Simulation summary

Compound; Space group; Case; Method; Remark; Result
monoclinic C4H4CdCl2N6; C2/c, no. 15; -; r2SCAN+rVV10; -; "energy above hull 323 meV/atom; cohesive energy 4.38 eV/atom; density 2.41 g/cm³"
rhombohedral Co2RuAl4; R3m, no. 160; -; DFT (PBEsol); -; net magnetic moment 0.09 μB per atom
tetragonal Cu3O4; I41/amd, no. 141; -; r2SCAN+U; -; density 6.15 g/cm³
Dy2OS2; P21/c; interstitial H, in the growth that favours it most; r2SCAN with HSE06 band edges; -; "formation energy with Fermi level at valence band top (charge +1) 0.02 eV; formation energy with Fermi level at valence band top (charge 0) 2.70 eV; formation energy with Fermi level at valence band top (charge -1) 3.85 eV"
trigonal cesium aluminum molybdate (CsAlMo2O8); P-3m1, no. 164; hole carriers; r2SCAN + spin-orbit coupling; -; "Seebeck coefficient at 600 K (doping 1e+18 per cm³) 765 μV/K; Seebeck coefficient at 600 K (doping 1e+19 per cm³) 567 μV/K; Seebeck coefficient at 600 K (doping 1e+20 per cm³) 371 μV/K; Seebeck coefficient at 600 K (doping 1e+21 per cm³) 190 μV/K"
tetragonal SrPdGe3; I4mm, no. 107; neutral xenon interstitial (Xe_i), 25-atom cell, chemical potentials of the pure elements; r2SCAN+D3(BJ)+SOC; doubtful: it includes the strain energy of another functional's geometry; formation energy 7.31 eV
tetragonal ZrTaSi; I4/mmm, no. 139; -; DFT (PBEsol); -; density of states within about 0.2 eV of the Fermi level 0.480 states/eV per atom
tetragonal EuZnSbF; P4/nmm, no. 129; -; r2SCAN meta-GGA; -; "nearest neighbours (Eu–F) 2.52 Å; nearest neighbours (Zn–Sb) 2.72 Å"
orthorhombic Nb2Co3Ir3; Pmmm, no. 47; -; r2SCAN meta-GGA; -; "mean Bader charge (Nb) 1.47 e; mean Bader charge (Co) -0.03 e; mean Bader charge (Ir) -0.95 e"
Nd3Rh4Ge13; Pm-3n; -; r2SCAN meta-GGA; -; "field gradient Vzz (Rh) 3.89 ×10²¹ V/m²; field gradient's asymmetry (Rh) 0.00"
AlPN2; P-4m2; -; PET-OMat-S (machine-learned potential); without LO-TO splitting; highest zone-center phonon frequency 586 cm⁻¹
monoclinic Ni2Cu3Pt3Al2; Pm, no. 6; keeping the Ni2Cu3Ag3Al2 lattice; DFT (PBEsol); -; "density of states within about 0.2 eV of the Fermi level 0.800 states/eV per atom; spin polarisation near the Fermi level -33.57 %; largest spin moment on one atom 0.405 μB"
monoclinic Sr3In2Sn4; C2/m, no. 12; -; r2SCAN meta-GGA; -; "mean Bader basin volume (Sr) 21.6 Å³; mean Bader basin volume (In) 29.5 Å³; mean Bader basin volume (Sn) 43.0 Å³"
wurtzite AlAs; P63mc; O on As's site; r2SCAN with HSE06 band edges; -; "transition level above valence band (+1/0) 1.31 eV; transition level below conduction band (+1/0) 1.09 eV; transition level above valence band (0/-1) 1.41 eV; transition level below conduction band (0/-1) 0.98 eV"
cubic Pd21Sn2P6; Fm-3m, no. 225; -; r2SCAN meta-GGA; -; "plasma frequency 1.50 eV; rms Fermi velocity 2.59 ×10⁵ m/s; resistivity times mean free path 64.3 ×10⁻¹⁶ Ω m²"
Ba2NiH6; Cmce; -; r2SCAN meta-GGA; -; "energy above hull 0.0 meV/atom; cohesive energy 3.04 eV/atom; density 4.58 g/cm³"
orthorhombic TbNiGa; Pnma, no. 62; -; anisotropic Eliashberg theory in r2SCAN; -; superconducting temperature by anisotropic Eliashberg theory in r2SCAN 1.4 K
tetragonal PdPt2Au; P4/mmm, no. 123; -; r2SCAN meta-GGA; -; formation energy 0.03 eV per atom
vacancy-ordered double perovskite cesium hafnium iodide (110) surface; -; a half-occupied layer of I termination above Cs2HfI2; r2SCAN+rVV10; -; outer atoms move out from slab middle (I) -0.02 Å
CsVS2; C2/c; at 300 K; r2SCAN+rVV10; -; "lattice thermal conductivity 2.3 W/(m K); isotopically pure lattice thermal conductivity 2.3 W/(m K); lattice thermal conductivity in 100 nm grains 1.9 W/(m K); lattice thermal diffusivity 1.8 mm²/s; isochoric heat capacity 1.27 MJ/(m³ K); heat capacity weighted anharmonic linewidth percent of frequency 2.4"
orthorhombic Ba2MgBiSb; Cmc21, no. 36; magnesium vacancy defect (v_Mg); r2SCAN+rVV10 with HSE06 band edges; -; "unpaired electrons (charge -1) 1; unpaired electrons (charge -2) 0.00"
hexagonal KZnAs; P63/mmc, no. 194; conduction-band electrons; HSE06 + spin-orbit coupling; -; "Seebeck coefficient at 900 K (doping 1e+18 per cm³) -388 μV/K; Seebeck coefficient at 900 K (doping 1e+19 per cm³) -205 μV/K; Seebeck coefficient at 900 K (doping 1e+20 per cm³) -110 μV/K"
trigonal Nb2VTe4Se2; P3m1, no. 156; -; r2SCAN+rVV10; -; states at the Fermi level 0.38 per eV per atom
rhombohedral La2PbSnO6; R-3, no. 148; -; PET-MAD-S 1.6 (machine-learned potential); -; "shear modulus (Hill average) 36.91 GPa; Young's modulus (Hill average) 97.50 GPa; elastic constant C11 191.8 GPa; elastic constant C12 104.0 GPa; elastic constant C13 44.67 GPa; elastic constant C33 108.0 GPa"